DFT results

Compound & Space group & Case & Functional & Result \\
\hline
ZnFeC2O6 & P-1, #2 & - & r2SCAN+U & ΔHf -1.64 eV atom⁻¹ \\
SnIn6Ag2 & C2/m, #12 & - & r²SCAN & principal component of the electric field gradient at the silver site 1.48 ×10²¹ V/m²; asymmetry parameter of the electric field gradient at Ag 0.57; principal component of the electric field gradient at the tin site 10.0 ×10²¹ V/m²; asymmetry parameter of the electric field gradient at Sn 0.33 \\
tetragonal double perovskite GaSr2SbO6 & - & F substitutional on O (F_O), site 4e at 0 0 0.25, in the growth that favours it most & r2SCAN with HSE06 band edges & formation energy with the Fermi level at midgap -0.09 eV \\
VSbO2F6 & P-1 & - & r2SCAN+rVV10 & V/N 12.8 Å³ per atom \\
Al4Fe16Ge3O32 & P1, #1 & - & r²SCAN & mass density 5.03 g cm⁻³; formation energy with respect to competing phases 50 meV atom⁻¹; cohesive energy per atom 5.38 eV atom⁻¹ \\
Ga2InCa8 & C2/m, #12 & - & r²SCAN & principal component of the electric field gradient at the gallium site -3.38 ×10²¹ V/m²; asymmetry parameter of the electric field gradient at Ga 0.75; Ga quadrupolar coupling constant CQ (absolute value) 14.0 MHz; highest ν_NQR(Ga) 7.61 MHz \\
Zn2Cu2BaAs3 & Cmcm, #63 & - & r²SCAN & volume-specific absorption cross-section σ_abs/V of a small sphere in H₂O (400–700 nm) 8.0 μm²/μm³; volume-specific absorption cross-section σ_abs/V of a small sphere in H₂O (700–1350 nm) 7.7 μm²/μm³ \\
BiZn2Pd9 & P4/mmm, #123 & - & r²SCAN & bismuth 6p occupation number per atom 2.9; band center ε_6p − EF of occupied Bi states -4.52 eV \\
TiNb2Mo3 & Cmm2 & +3.6% biaxial strain in the (100) plane & PBEsol & lowest q = 0 optical phonon frequency ν_opt (minus sign if imaginary) 62.14 cm-1 \\
Zn2Sr2Si & C2/m, #12 & - & r²SCAN & stiffness matrix element C46 -1.6 GPa \\
scheelite-type ZnCaF4 & - & antisite Ca on the Zn sublattice (Ca_Zn), in the growth that favours it most & r2SCAN with HSE06 band edges & formation energy with the Fermi level at midgap 0.48 eV \\
AgAu2 & I41/amd & - & r²SCAN & imaginary part of the interband dielectric function at 0.5 eV 66; imaginary part of the interband dielectric function at 0.75 eV 25; imaginary part of the interband dielectric function at 1 eV 9.0; imaginary part of the interband dielectric function at 1.25 eV 4.4; imaginary part of the interband dielectric function at 1.5 eV 2.6; imaginary part of the interband dielectric function at 2 eV 1.2 \\